{"formula": "zinc-blende gallium(III) arsenide", "sg": "F-43m, #216", "case": "temperature: 300", "observed": "thermal conductivity = 46 W/(m K) (typical value)", "xc": "Boltzmann equation in r²SCAN", "r2SCAN direction-averaged lattice thermal conductivity κL at 300 K [W/m-K]": 44.3, "minimum over directions of the lattice thermal conductivity κl at 300 K from r2SCAN Boltzmann transport [W/m-K]": 44.26, "ratio of largest to smallest principal lattice thermal conductivity at 300 K from the phonon Boltzmann equation at the r²SCAN level": 1.00, "r2SCAN Boltzmann-equation mean phonon linewidth relative to frequency at 300 K [%]": 0.47, "Wigner coherence term as a fraction of the total lattice thermal conductivity at 300 K (r2SCAN, Boltzmann transport) [%]": 0.28}
{"formula": "YB3O6", "sg": "Pbcn", "case": "temperature: 300", "xc": "Boltzmann equation in r²SCAN", "r2SCAN direction-averaged lattice thermal conductivity κL at 300 K [W/m-K]": 5.9, "minimum over directions of the lattice thermal conductivity κl at 300 K from r2SCAN Boltzmann transport [W/m-K]": 3.77, "ratio of largest to smallest principal lattice thermal conductivity at 300 K from the phonon Boltzmann equation at the r²SCAN level": 2.45, "r2SCAN Boltzmann-equation mean phonon linewidth relative to frequency at 300 K [%]": 1.60, "Wigner coherence term as a fraction of the total lattice thermal conductivity at 300 K (r2SCAN, Boltzmann transport) [%]": 9.00}
{"formula": "YScSe3", "sg": "Pnma, #62", "case": "temperature: 300", "xc": "Boltzmann equation in r²SCAN", "r2SCAN direction-averaged lattice thermal conductivity κL at 300 K [W/m-K]": 1.7, "minimum over directions of the lattice thermal conductivity κl at 300 K from r2SCAN Boltzmann transport [W/m-K]": 1.55, "ratio of largest to smallest principal lattice thermal conductivity at 300 K from the phonon Boltzmann equation at the r²SCAN level": 1.25, "mode-averaged phonon linewidth normalized by frequency at 300 K with the r2SCAN meta-GGA [%]": 2.3, "Wigner coherence term as a fraction of the total lattice thermal conductivity at 300 K (r2SCAN, Boltzmann transport) [%]": 16.78}
{"formula": "ZnGa2SnN4", "sg": "I-42m, #121", "case": "temperature: 300", "xc": "Boltzmann equation in r²SCAN", "r2SCAN direction-averaged lattice thermal conductivity κL at 300 K [W/m-K]": 75.4, "minimum over directions of the lattice thermal conductivity κl at 300 K from r2SCAN Boltzmann transport [W/m-K]": 73.01, "ratio of largest to smallest principal lattice thermal conductivity at 300 K from the phonon Boltzmann equation at the r²SCAN level": 1.05, "r2SCAN Boltzmann-equation mean phonon linewidth relative to frequency at 300 K [%]": 0.29, "Wigner coherence term as a fraction of the total lattice thermal conductivity at 300 K (r2SCAN, Boltzmann transport) [%]": 0.16}